With r2SCAN with HSE06 band edges, we obtain for neodymium at the aluminum position in Al2 O7 Si2 (space group C2/c) (remark: further charges may be stable) a number of unpaired electrons outside 4f shells in charge state +1 of 1, a number of unpaired electrons outside 4f shells in charge state 0 of 0.00 and a number of unpaired electrons outside 4f shells in charge state -2 of 0.00. Calculations on promethium at the gallium position in Al1 Ga7 O12 (space group P-1) (site 2i at 0.28 0.04 0.04) with r2SCAN with HSE06 band edges yield a number of unpaired electrons outside 4f shells in charge state +1 of 1 and a number of unpaired electrons outside 4f shells in charge state 0 of 0.00. With r2SCAN with HSE06 band edges, we obtain for a dysprosium monovacancy in Cl1 Dy1 Mo1 O4 (space group C2/m) a number of unpaired electrons outside 4f shells in charge state +1 of 0.00, a number of unpaired electrons outside 4f shells in charge state -1 of 0.00, a number of unpaired electrons outside 4f shells in charge state -2 of 1 and a number of unpaired electrons outside 4f shells in charge state -3 of 0.00. Calculations on terbium at the vanadium position in Al1 O9 V3 (space group C2/c) (site 8f at 0.12 0.1 0.18) with r2SCAN with HSE06 band edges yield a number of unpaired electrons outside 4f shells in charge state +2 of 2, a number of unpaired electrons outside 4f shells in charge state +1 of 1, a number of unpaired electrons outside 4f shells in charge state 0 of 0.00, a number of unpaired electrons outside 4f shells in charge state -1 of 1 and a number of unpaired electrons outside 4f shells in charge state -2 of 0.00. With r2SCAN with HSE06 band edges, we obtain for indium on the praseodymium site in orthorhombic perovskite PrInO3 (remark: further charges may be stable) a number of unpaired electrons outside 4f shells in charge state +2 of 0.00, a number of unpaired electrons outside 4f shells in charge state +1 of 1, a number of unpaired electrons outside 4f shells in charge state 0 of 0.00 and a number of unpaired electrons outside 4f shells in charge state -2 of 0.00. With r2SCAN with HSE06 band edges, we obtain for samarium at the bismuth position in Bi2 Mg1 O4 (space group C2/m) a number of unpaired electrons outside 4f shells in charge state +1 of 1 and a number of unpaired electrons outside 4f shells in charge state 0 of 0.00.